According to WC, SiSn (P63mc, No. 186) has a cell volume of 107.6 Å³, a number of atoms in the cell of 4 and a volume per atom of 26.89 Å³. At the r2SCAN level, Hf2Ir5Sn (Pbam, No. 55) shows a cell volume of 257.3 Å³, a number of atoms in the cell of 16 and a volume per atom of 16.08 Å³. According to PBE+D3(BJ), Re3SnS6Se2 (Pm, No. 6) has a cell volume of 229.4 Å³, a number of atoms in the cell of 12 and a volume per atom of 19.11 Å³. At the r2SCAN level, Y2BiO2 (P-3m1, No. 164) shows a cell volume (Z = 1) of 97.55 Å³ and a volume per atom of 19.51 Å³. According to GFN1-xTB (tight binding), WSSe (P-6m2, No. 187) has a cell volume (6 atoms) of 107.1 Å³ and a volume per atom of 17.85 Å³. According to PBE, RuCoAl2 (Fm-3m) has a cell volume (16 atoms) of 202.1 Å³. At the PET-OMAD-S (machine-learned potential) level, cinnabar mercuric telluride shows a cell volume of 179.2 Å³ and a number of atoms in the cell of 6. According to r2SCAN+U, Li2AgPuCl8 (P-1) has a cell volume of 304.6 Å³ and a number of formula units Z of 1. According to rigid-ion Morse (force field), CaMg3Ge8O20 (Pm, No. 6) has a cell volume of 338.0 Å³, a number of formula units Z of 1 and a volume per atom of 10.56 Å³. According to r2SCAN, W4Zn3 (P21/m, No. 11) has a cell volume of 1061 Å³, a number of formula units Z of 10 and a volume per atom of 15.16 Å³. According to vdW-DF2, hexavanadium tridecaoxide (C2/m, No. 12) has a cell volume (Z = 2) of 465.1 Å³. At the r2SCAN level, Zr5Os3C (P4/nmm, No. 129) shows a cell volume of 309.6 Å³ and a number of atoms in the cell of 18. At the HSE12 level, Ag8Ni (I4/mmm, No. 139) shows a cell volume of 303.5 Å³ and a number of atoms in the cell of 18. According to vdW-DF2, BaWO4 (I41/amd) has a cell volume of 489.7 Å³ and a number of formula units Z of 4. According to r2SCAN+rVV10, RbK3Pt2As2 (Pm, No. 6) has a cell volume of 218.6 Å³ and a number of formula units Z of 1. According to r2SCAN+rVV10, SrSO4·H2O (P32, No. 145) has a cell volume of 303.2 Å³ and a number of formula units Z of 3. According to r2SCAN0, K2PdO2 (Cmc21, No. 36) has a cell volume of 323.8 Å³ and a number of atoms in the cell of 20. According to r2SCAN, Hf2Ti2BiSb (I4mm, No. 107) has a cell volume (Z = 2) of 248.7 Å³ and a volume per atom of 20.72 Å³. At the r2SCAN+rVV10 level, NdPtAsO (P4/nmm) shows a cell volume of 142.1 Å³, a number of atoms in the cell of 8 and a volume per atom of 17.76 Å³. According to r2SCAN, Sr2Pd4BiAs3 (P-4m2, No. 115) has a cell volume of 212.8 Å³ and a number of atoms in the cell of 10. At the PBE+D3(BJ) level, zincblende gallium antimonide (F-43m, No. 216) shows a cell volume (8 atoms) of 234.9 Å³. According to r2SCAN, Li4ScSbO6 (C2, No. 5) has a cell volume (24 atoms) of 233.3 Å³. At the r2SCAN level, Cu2MnIn (Fm-3m, No. 225) shows a cell volume (16 atoms) of 235.0 Å³ and a volume per atom of 14.69 Å³. According to LAK, Ra2ZrSnO6 (Fm-3m, No. 225) has a cell volume (40 atoms) of 611.4 Å³ and a volume per atom of 15.28 Å³.